First-principles data

r2SCAN run on triclinic Nb3TaAs4P4 [P1] finished: unit cell volume = 206.4 Å³, number of formula units Z = 1, volume per atom = 17.20 Å³
TM run on Nb [Im-3m] finished: volume of the unit cell = 35.67 Å³, number of atoms in the cell = 2
PET-OMat-S (machine-learned potential) run on orthorhombic Al2Pt2Rh [Cmmm] finished: unit cell volume = 148.1 Å³, number of formula units Z = 2
HISS run on InGa2BSb4 [R3m] finished: unit-cell volume (hexagonal axes, Z = 3) = 648.8 Å³
PET-OMAD-S (machine-learned potential) run on tetragonal Ga8RhIr5La4Mg2 [I-42m] finished: unit cell volume (Z = 2) = 766.7 Å³, volume per atom = 19.17 Å³
PET-OMat-S+D3(BJ) (machine-learned potential) run on trigonal MgBaK2P2O8 [P-3m1] finished: volume of the conventional unit cell = 186.6 Å³, number of formula units Z = 1, volume per atom = 13.33 Å³
r2SCAN run on monoclinic MgSe2 [C2/m] finished: unit cell volume (Z = 2) = 148.9 Å³, volume per atom = 24.81 Å³
r²SCAN-L run on ScAlGa [Cmcm] finished: cell volume (Z = 4) = 215.5 Å³
PET-OMat-S (machine-learned potential) run on monoclinic SnIn4Cu5 [Cm] finished: cell volume = 370.2 Å³, number of formula units Z = 2
PET-OMAD-S (machine-learned potential) run on trigonal Cd3PbSSe3 [P3m1] finished: cell volume = 235.6 Å³, number of formula units Z = 1, volume per atom = 29.45 Å³
PBEsol run on trigonal In9ScLa2 [P-3m1] finished: unit cell volume = 297.7 Å³, number of formula units Z = 1
MACE-MPA-0 (machine-learned potential) run on orthorhombic Al3Ru4Ti [Cmcm] finished: unit-cell volume (Z = 4) = 446.0 Å³, volume per atom = 13.94 Å³
r2SCAN run on LiCd2AlO4 [I-42m] finished: volume of the conventional unit cell (16 atoms) = 209.5 Å³
r2SCAN run on TiTa2V3N6 [P3m1] finished: cell volume V = 114.1 Å³, number of formula units Z = 1
PBEsol run on monoclinic In7P6As [Cm] finished: volume of the unit cell (Z = 2) = 721.4 Å³, volume per atom = 25.77 Å³
PET-MAD-S 1.6 (machine-learned potential) run on monoclinic AlGa4InSb6 [Cm] finished: conventional cell volume (Z = 2) = 719.2 Å³